| Formula | Symmetry | Case | Functional | Remark | Result |
|---|---|---|---|---|---|
| AgCdInSe3 | #8 | electron transport | r²SCAN + SOC | The undoped crystal's own electrons and holes change the coefficient by 10 μV/K or more up to 10¹⁸ per cm³ at 600 K and up to 10¹⁹ at 900 K, and the second set's often at heavier doping and lower temperature too. Those values hang on the gap, and on giving electrons and holes the same relaxation time. r2SCAN usually makes a gap too narrow. HSE06 gives these bands a gap of 0.71 eV | Seebeck coefficient at 900 K and a carrier concentration of 1e+18 cm⁻³ -91 uV/K; Seebeck coefficient at 900 K and a carrier concentration of 1e+19 cm⁻³ -118 uV/K |
| Ba3YInS6 | #167 | positive charge carriers (holes) | r²SCAN + SOC | - | Seebeck coefficient at 900 K and a carrier concentration of 1e+18 cm⁻³ 805 uV/K; Seebeck coefficient at 900 K and a carrier concentration of 1e+19 cm⁻³ 606 uV/K; Seebeck coefficient at 900 K and a carrier concentration of 1e+20 cm⁻³ 408 uV/K; Seebeck coefficient at 900 K and a carrier concentration of 1e+21 cm⁻³ 214 uV/K |
| Ag2GeS3 | Cmc21 | electrons | HSE06 + SOC | - | Seebeck coefficient at 900 K and a carrier concentration of 1e+18 cm⁻³ -444 uV/K; Seebeck coefficient at 900 K and a carrier concentration of 1e+19 cm⁻³ -252 uV/K; Seebeck coefficient at 900 K and a carrier concentration of 1e+20 cm⁻³ -97 uV/K |
| ScWN3 | R3c | holes | r²SCAN + SOC | - | Seebeck coefficient at 900 K and a carrier concentration of 1e+18 cm⁻³ 875 uV/K; Seebeck coefficient at 900 K and a carrier concentration of 1e+19 cm⁻³ 680 uV/K; Seebeck coefficient at 900 K and a carrier concentration of 1e+20 cm⁻³ 481 uV/K; Seebeck coefficient at 900 K and a carrier concentration of 1e+21 cm⁻³ 282 uV/K |
| B8 magnesium telluride | - | positive charge carriers (holes) | r²SCAN + SOC | The undoped crystal's own electrons and holes change the coefficient by 10 μV/K or more up to 10¹⁸ per cm³ at 900 K, and the second set's often at heavier doping and lower temperature too. Those values hang on the gap, and on giving electrons and holes the same relaxation time. r2SCAN usually makes a gap too narrow. HSE06 gives these bands a gap of 1.24 eV | Seebeck coefficient at 900 K and a carrier concentration of 1e+18 cm⁻³ 652 uV/K; Seebeck coefficient at 900 K and a carrier concentration of 1e+19 cm⁻³ 466 uV/K; Seebeck coefficient at 900 K and a carrier concentration of 1e+20 cm⁻³ 274 uV/K; Seebeck coefficient at 900 K and a carrier concentration of 1e+21 cm⁻³ 116 uV/K |
| SrTa2V2O11 | #8 | positive charge carriers (holes) | HSE06 + SOC | - | Seebeck coefficient at 900 K and a carrier concentration of 1e+18 cm⁻³ 812 uV/K; Seebeck coefficient at 900 K and a carrier concentration of 1e+19 cm⁻³ 614 uV/K; Seebeck coefficient at 900 K and a carrier concentration of 1e+20 cm⁻³ 416 uV/K; Seebeck coefficient at 900 K and a carrier concentration of 1e+21 cm⁻³ 225 uV/K |
| Ba3Te2Se | #71 | electron transport | HSE06 + SOC | - | Seebeck coefficient at 900 K and a carrier concentration of 1e+18 cm⁻³ -630 uV/K; Seebeck coefficient at 900 K and a carrier concentration of 1e+19 cm⁻³ -432 uV/K; Seebeck coefficient at 900 K and a carrier concentration of 1e+20 cm⁻³ -239 uV/K; Seebeck coefficient at 900 K and a carrier concentration of 1e+21 cm⁻³ -86 uV/K |
| Ba2SrUO6 | #14 | electron transport | HSE06 + SOC | The electrons are so heavy that they may hop rather than move in bands, which the calculation assumes | Seebeck coefficient at 900 K and a carrier concentration of 1e+18 cm⁻³ -806 uV/K; Seebeck coefficient at 900 K and a carrier concentration of 1e+19 cm⁻³ -608 uV/K; Seebeck coefficient at 900 K and a carrier concentration of 1e+20 cm⁻³ -409 uV/K; Seebeck coefficient at 900 K and a carrier concentration of 1e+21 cm⁻³ -204 uV/K |
| magnesium selenide | #160 | positive charge carriers (holes) | r²SCAN + SOC | - | Seebeck coefficient at 900 K and a carrier concentration of 1e+18 cm⁻³ 746 uV/K; Seebeck coefficient at 900 K and a carrier concentration of 1e+19 cm⁻³ 548 uV/K; Seebeck coefficient at 900 K and a carrier concentration of 1e+20 cm⁻³ 351 uV/K; Seebeck coefficient at 900 K and a carrier concentration of 1e+21 cm⁻³ 171 uV/K |
| BaScSe2F | P4/mmm | electrons | r²SCAN + SOC | - | Seebeck coefficient at 900 K and a carrier concentration of 1e+18 cm⁻³ -576 uV/K; Seebeck coefficient at 900 K and a carrier concentration of 1e+19 cm⁻³ -379 uV/K; Seebeck coefficient at 900 K and a carrier concentration of 1e+20 cm⁻³ -195 uV/K; Seebeck coefficient at 900 K and a carrier concentration of 1e+21 cm⁻³ -67 uV/K |
| Rh2MoO6 | #136 | electron transport | HSE06 + SOC | - | Seebeck coefficient at 900 K and a carrier concentration of 1e+18 cm⁻³ -213 uV/K; Seebeck coefficient at 900 K and a carrier concentration of 1e+19 cm⁻³ -308 uV/K; Seebeck coefficient at 900 K and a carrier concentration of 1e+20 cm⁻³ -249 uV/K; Seebeck coefficient at 900 K and a carrier concentration of 1e+21 cm⁻³ -138 uV/K |
| RbDyS2 | R-3m | electrons | HSE06 | - | Seebeck coefficient at 900 K and a carrier concentration of 1e+18 cm⁻³ -672 uV/K; Seebeck coefficient at 900 K and a carrier concentration of 1e+19 cm⁻³ -474 uV/K; Seebeck coefficient at 900 K and a carrier concentration of 1e+20 cm⁻³ -279 uV/K; Seebeck coefficient at 900 K and a carrier concentration of 1e+21 cm⁻³ -112 uV/K |
| ordered Na0.5Li2.5Sn2 | #160 | positive charge carriers (holes) | HSE06 + SOC | - | Seebeck coefficient at 900 K and a carrier concentration of 1e+18 cm⁻³ -21 uV/K; Seebeck coefficient at 900 K and a carrier concentration of 1e+19 cm⁻³ -21 uV/K; Seebeck coefficient at 900 K and a carrier concentration of 1e+20 cm⁻³ -21 uV/K; Seebeck coefficient at 900 K and a carrier concentration of 1e+21 cm⁻³ -16 uV/K |
| scandium(III) sulfide | #70 | positive charge carriers (holes) | r²SCAN + SOC | - | Seebeck coefficient at 900 K and a carrier concentration of 1e+18 cm⁻³ 680 uV/K; Seebeck coefficient at 900 K and a carrier concentration of 1e+19 cm⁻³ 486 uV/K; Seebeck coefficient at 900 K and a carrier concentration of 1e+20 cm⁻³ 292 uV/K; Seebeck coefficient at 900 K and a carrier concentration of 1e+21 cm⁻³ 121 uV/K |
| CsAuTe | #51 | electron transport | HSE06 + SOC | - | Seebeck coefficient at 900 K and a carrier concentration of 1e+18 cm⁻³ -519 uV/K; Seebeck coefficient at 900 K and a carrier concentration of 1e+19 cm⁻³ -322 uV/K; Seebeck coefficient at 900 K and a carrier concentration of 1e+20 cm⁻³ -142 uV/K |
| calcium selenite | #14 | electron transport | r²SCAN + SOC | - | Seebeck coefficient at 900 K and a carrier concentration of 1e+18 cm⁻³ -736 uV/K; Seebeck coefficient at 900 K and a carrier concentration of 1e+19 cm⁻³ -538 uV/K; Seebeck coefficient at 900 K and a carrier concentration of 1e+20 cm⁻³ -341 uV/K; Seebeck coefficient at 900 K and a carrier concentration of 1e+21 cm⁻³ -156 uV/K |
| SrCaZnAsP | Cmc21 | holes | HSE06 + SOC | - | Seebeck coefficient at 900 K and a carrier concentration of 1e+18 cm⁻³ 617 uV/K; Seebeck coefficient at 900 K and a carrier concentration of 1e+19 cm⁻³ 421 uV/K; Seebeck coefficient at 900 K and a carrier concentration of 1e+20 cm⁻³ 235 uV/K; Seebeck coefficient at 900 K and a carrier concentration of 1e+21 cm⁻³ 97 uV/K |
| Ag3Bi3TiS8 | R-3m | electrons | HSE06 + SOC | - | Seebeck coefficient at 900 K and a carrier concentration of 1e+18 cm⁻³ 94 uV/K; Seebeck coefficient at 900 K and a carrier concentration of 1e+19 cm⁻³ -520 uV/K; Seebeck coefficient at 900 K and a carrier concentration of 1e+20 cm⁻³ -360 uV/K; Seebeck coefficient at 900 K and a carrier concentration of 1e+21 cm⁻³ -183 uV/K |
| Zn2SnSiN4 | Pmn21 | holes | r²SCAN + SOC | - | Seebeck coefficient at 900 K and a carrier concentration of 1e+18 cm⁻³ 751 uV/K; Seebeck coefficient at 900 K and a carrier concentration of 1e+19 cm⁻³ 553 uV/K; Seebeck coefficient at 900 K and a carrier concentration of 1e+20 cm⁻³ 356 uV/K; Seebeck coefficient at 900 K and a carrier concentration of 1e+21 cm⁻³ 167 uV/K |
| Th2N2Te | #139 | electron transport | HSE06 + SOC | - | Seebeck coefficient at 900 K and a carrier concentration of 1e+18 cm⁻³ -804 uV/K; Seebeck coefficient at 900 K and a carrier concentration of 1e+19 cm⁻³ -605 uV/K; Seebeck coefficient at 900 K and a carrier concentration of 1e+20 cm⁻³ -407 uV/K; Seebeck coefficient at 900 K and a carrier concentration of 1e+21 cm⁻³ -206 uV/K |
| defect chalcopyrite HgAl2Se4 | I-4 | holes | r²SCAN + SOC | - | Seebeck coefficient at 900 K and a carrier concentration of 1e+18 cm⁻³ 808 uV/K; Seebeck coefficient at 900 K and a carrier concentration of 1e+19 cm⁻³ 610 uV/K; Seebeck coefficient at 900 K and a carrier concentration of 1e+20 cm⁻³ 412 uV/K; Seebeck coefficient at 900 K and a carrier concentration of 1e+21 cm⁻³ 218 uV/K |
| KAlP4O12 | #12 | positive charge carriers (holes) | HSE06 + SOC | The holes are so heavy that they may hop rather than move in bands, which the calculation assumes | Seebeck coefficient at 900 K and a carrier concentration of 1e+18 cm⁻³ 773 uV/K; Seebeck coefficient at 900 K and a carrier concentration of 1e+19 cm⁻³ 575 uV/K; Seebeck coefficient at 900 K and a carrier concentration of 1e+20 cm⁻³ 376 uV/K; Seebeck coefficient at 900 K and a carrier concentration of 1e+21 cm⁻³ 177 uV/K |
| BaSF | #12 | electron transport | HSE06 + SOC | - | Seebeck coefficient at 900 K and a carrier concentration of 1e+18 cm⁻³ -788 uV/K; Seebeck coefficient at 900 K and a carrier concentration of 1e+19 cm⁻³ -589 uV/K; Seebeck coefficient at 900 K and a carrier concentration of 1e+20 cm⁻³ -391 uV/K; Seebeck coefficient at 900 K and a carrier concentration of 1e+21 cm⁻³ -196 uV/K |
| Ag2In2Te3Se | C2 | holes | HSE06 + SOC | - | Seebeck coefficient at 900 K and a carrier concentration of 1e+18 cm⁻³ 536 uV/K; Seebeck coefficient at 900 K and a carrier concentration of 1e+19 cm⁻³ 421 uV/K; Seebeck coefficient at 900 K and a carrier concentration of 1e+20 cm⁻³ 235 uV/K; Seebeck coefficient at 900 K and a carrier concentration of 1e+21 cm⁻³ 93 uV/K |